We ran r2SCAN with HSE06 band edges on Br on Se's site in RuPSe (P21/c) and found that its no-phonon line energy for hole trapping by the defect in charge state 0 is 0.49 eV, its relaxation energy E_rel (hole capture, initial charge 0) is 0.18 eV, its mean phonon energy E_ph for capture of a hole by the 0 charge state is 31 meV, its Huang–Rhys factor S (lower bound, hole capture, q = 0) is 6.0, its crossing-point barrier for nonradiative multiphonon hole capture by the center in charge state 0 is 0.13 eV and its vertical emission energy for radiative hole capture by the 0 state is 0.31 eV.
We ran HSE on C substituting for O in MoO12Y6 (R-3, rhombohedral) (site 18f at 0.03 0.22 0.4) and found that its no-phonon line energy for hole trapping by the defect in charge state +3 is 2.66 eV, its relaxation energy E_rel (hole capture, initial charge +3) is 0.93 eV, its mean phonon energy E_ph for capture of a hole by the +3 charge state is 74 meV, its Huang–Rhys factor S (lower bound, hole capture, q = +3) is 12.6, its crossing-point barrier for nonradiative multiphonon hole capture by the center in charge state +3 is 0.80 eV and its vertical emission energy for radiative hole capture by the +3 state is 1.72 eV.
When the Mg self-interstitial in ordered MgBr0.5Cl1.5 (R-3m, rhombohedral) is calculated with r2SCAN+rVV10 with HSE06 band edges (remark: further charges may be stable), the no-phonon line energy for hole trapping by the defect in charge state +1 is 5.03 eV, the relaxation energy E_rel (hole capture, initial charge +1) is 1.00 eV, the mean phonon energy E_ph for capture of a hole by the +1 charge state is 29 meV, the Huang–Rhys factor S (lower bound, hole capture, q = +1) is 35.0, the crossing-point barrier for nonradiative multiphonon hole capture by the center in charge state +1 is 4.05 eV and the vertical emission energy for radiative hole capture by the +1 state is 4.03 eV.
We ran r2SCAN with HSE06 band edges on antisite Be on the Al sublattice in Al2BeN4Si (I-42m, tetragonal) (remark: further charges may be stable) and found that its ZPL position for electron capture by a center of charge 0 is 3.27 eV, its d_FC (electron capture, initial charge state 0) is 1.15 eV, its ⟨ħω⟩ (e⁻ capture, initial q = 0) is 75 meV, its lower bound on the Huang–Rhys factor S for electron capture in charge state 0 is 15.4, its classical energy barrier to non-radiative electron capture by the defect in charge state 0 is 0.97 eV and its E_em (radiative e⁻ capture, initial charge 0) is 2.12 eV.
When In on Au's site in AuInS (P21/c) is calculated with r2SCAN with HSE06 band edges, the no-phonon line energy for hole trapping by the defect in charge state +1 is 0.93 eV, the relaxation energy E_rel (hole capture, initial charge +1) is 0.24 eV, the mean phonon energy E_ph for capture of a hole by the +1 charge state is 16 meV, the Huang–Rhys factor S (lower bound, hole capture, q = +1) is 15.3, the crossing-point barrier for nonradiative multiphonon hole capture by the center in charge state +1 is 0.49 eV and the vertical emission energy for radiative hole capture by the +1 state is 0.69 eV.
We ran r2SCAN with HSE06 band edges on Ti vacancy in Pb5Zr2Ti3O15 (Pmm2) (site 2h at 0.5 0.31 0.45) and found that its ZPL position for electron capture by a center of charge 0 is 2.54 eV, its d_FC (electron capture, initial charge state 0) is 1.14 eV, its ⟨ħω⟩ (e⁻ capture, initial q = 0) is 106 meV, its classical energy barrier to non-radiative electron capture by the defect in charge state 0 is 0.43 eV, its E_em (radiative e⁻ capture, initial charge 0) is 1.40 eV and its spectral width of the emission at T = 300 K (e⁻ capture, initial q = 0) is 0.83 eV.
When a vacancy on the F sublattice in FLuO3Se (P2_1/m, monoclinic) is calculated with r2SCAN with HSE06 band edges (remark: further charges may be stable), the no-phonon line energy for hole trapping by the defect in charge state 0 is 3.99 eV, the mean phonon energy E_ph for capture of a hole by the 0 charge state is 37 meV and the vertical emission energy for radiative hole capture by the 0 state is 2.71 eV.
When Mn substituting for Si in 3C-silicon carbide is calculated with r2SCAN with HSE06 band edges, the no-phonon line energy for hole trapping by the defect in charge state 0 is 1.55 eV, the relaxation energy E_rel (hole capture, initial charge 0) is 0.31 eV, the mean phonon energy E_ph for capture of a hole by the 0 charge state is 79 meV and the vertical emission energy for radiative hole capture by the 0 state is 1.24 eV.
We ran r2SCAN with HSE06 band edges on Li substituting for Zn in ordered Mg0.75Zn0.25S (P-43m, cubic) and found that its ZPL position for electron capture by a center of charge 0 is 3.03 eV, its d_FC (electron capture, initial charge state 0) is 0.86 eV, its ⟨ħω⟩ (e⁻ capture, initial q = 0) is 31 meV, its lower bound on the Huang–Rhys factor S for electron capture in charge state 0 is 27.8, its classical energy barrier to non-radiative electron capture by the defect in charge state 0 is 1.37 eV and its E_em (radiative e⁻ capture, initial charge 0) is 2.17 eV.
We ran r2SCAN+rVV10 with HSE06 band edges on Cl on O's site in C15H15NO8 (P-1) (site 2i at 0.24 0.18 0.46) and found that its no-phonon line energy for hole trapping by the defect in charge state -1 is 2.41 eV, its relaxation energy E_rel (hole capture, initial charge -1) is 0.85 eV, its mean phonon energy E_ph for capture of a hole by the -1 charge state is 65 meV, its crossing-point barrier for nonradiative multiphonon hole capture by the center in charge state -1 is 0.72 eV, its vertical emission energy for radiative hole capture by the -1 state is 1.56 eV and its PL FWHM (300 K, hole capture, initial charge -1) is 0.60 eV.
We ran r2SCAN with HSE06 band edges on S substituting for O in Ca4O19P6 (P-1, triclinic) (site 2i at 0.18 0.97 0.44) and found that its ZPL position for electron capture by a center of charge +1 is 6.03 eV, its d_FC (electron capture, initial charge state +1) is 1.22 eV, its ⟨ħω⟩ (e⁻ capture, initial q = +1) is 70 meV, its lower bound on the Huang–Rhys factor S for electron capture in charge state +1 is 17.5, its classical energy barrier to non-radiative electron capture by the defect in charge state +1 is 4.76 eV and its E_em (radiative e⁻ capture, initial charge +1) is 4.81 eV.
When antisite Ga on the Ge sublattice in Ga2GeNa2O6 (C2/m, monoclinic) is calculated with r2SCAN with HSE06 band edges (remark: further charges may be stable), the ZPL position for electron capture by a center of charge 0 is 3.68 eV, the d_FC (electron capture, initial charge state 0) is 1.30 eV, the ⟨ħω⟩ (e⁻ capture, initial q = 0) is 58 meV, the lower bound on the Huang–Rhys factor S for electron capture in charge state 0 is 22.5, the classical energy barrier to non-radiative electron capture by the defect in charge state 0 is 1.08 eV and the E_em (radiative e⁻ capture, initial charge 0) is 2.38 eV.
We ran r2SCAN with HSE06 band edges on Nb substituting for Zr in O9Pb3Ti2Zr (Cm, monoclinic) and found that its no-phonon line energy for hole trapping by the defect in charge state 0 is 2.76 eV, its relaxation energy E_rel (hole capture, initial charge 0) is 0.37 eV, its mean phonon energy E_ph for capture of a hole by the 0 charge state is 71 meV, its Huang–Rhys factor S (lower bound, hole capture, q = 0) is 5.2, its crossing-point barrier for nonradiative multiphonon hole capture by the center in charge state 0 is 3.88 eV and its vertical emission energy for radiative hole capture by the 0 state is 2.39 eV.
When H at an interstitial site in cubic boron nitride is calculated with r2SCAN with HSE06 band edges, the no-phonon line energy for hole trapping by the defect in charge state -1 is 3.90 eV, the mean phonon energy E_ph for capture of a hole by the -1 charge state is 118 meV and the vertical emission energy for radiative hole capture by the -1 state is 2.61 eV.
When N substituting for S in ordered MgSe0.5S0.5 (R-3m, rhombohedral) is calculated with r2SCAN with HSE06 band edges (remark: further charges may be stable), the ZPL position for electron capture by a center of charge 0 is 2.71 eV, the d_FC (electron capture, initial charge state 0) is 0.76 eV, the ⟨ħω⟩ (e⁻ capture, initial q = 0) is 32 meV, the lower bound on the Huang–Rhys factor S for electron capture in charge state 0 is 23.3, the classical energy barrier to non-radiative electron capture by the defect in charge state 0 is 1.27 eV and the E_em (radiative e⁻ capture, initial charge 0) is 1.96 eV.
We ran r2SCAN with HSE06 band edges on a vacancy on the O sublattice in AlNOZn (Pmc2_1, orthorhombic) (remark: further charges may be stable) and found that its ZPL position for electron capture by a center of charge +1 is 1.99 eV, its d_FC (electron capture, initial charge state +1) is 0.93 eV, its ⟨ħω⟩ (e⁻ capture, initial q = +1) is 44 meV, its lower bound on the Huang–Rhys factor S for electron capture in charge state +1 is 21.1, its classical energy barrier to non-radiative electron capture by the defect in charge state +1 is 0.31 eV and its E_em (radiative e⁻ capture, initial charge +1) is 1.07 eV.